Simulation summary

triclinic Ge$_2$Te$_3$ (space group No. 2) by r2SCAN+rVV10 -> total spin moment 0.00 μB per formula unit
BaY2TiO6 (space group P63/mcm) by r2SCAN -> total spin moment 0.00 μB per formula unit
AlB2-type CrB2 (space group P6/mmm) by AM05 (remark: in its own antiferromagnetic order) -> total spin moment 0.00 μB per formula unit
hexagonal LaRu$_3$Si$_2$ (space group No. 191) by r2SCAN -> total spin moment 0.00 μB per formula unit
cubic MgSrCaFeO$_6$ (space group No. 216) by SCAN (remark: another spin order may be lower) -> total spin moment 4.0 μB per formula unit
monoclinic Fe$_3$Pt (space group No. 10) by PBEsol+SOC (remark: another spin order may be lower) -> total spin moment 8.41 μB per formula unit
cubic technetium mononitride (TcN) (space group No. 204) by r2SCAN -> total spin moment 0.00 μB per formula unit
tetragonal KCdSb (space group No. 129) by HSEsol -> total spin moment 0.00 μB per formula unit